First-principles data

In experiments on V2O5 (Pmmn), the density is 3.4 g/cm³ (given as relative density) and the cohesive energy is 5.56 eV per atom. r2SCAN+rVV10 gives V<sub>2</sub>O<sub>5</sub> (P2<sub>1</sub>/m, No. 11) a density of 3.11 g/cm³ and a cohesive energy of 5.90 eV/atom.
r2SCAN+rVV10 predicts that Lu<sub>3</sub>O<sub>3</sub>SCl (R-3m, No. 166) has a density of 8.16 g/cm³, an energy above competing phases of 0 meV/atom and a cohesive energy of 6.83 eV/atom.
r2SCAN+rVV10 predicts that CdCsI<sub>3</sub> (R-3m, No. 166) has a density of 4.98 g/cm³, an energy above competing phases of 18 meV/atom and a cohesive energy of 2.43 eV/atom.
r2SCAN+rVV10 gives Fe<sub>2</sub>AcP<sub>2</sub> (I4/mmm, No. 139) a density of 7.52 g/cm³, an energy above competing phases of 22 meV/atom, a cohesive energy of 5.04 eV/atom and a states at Fermi level of 0.46 per eV per atom.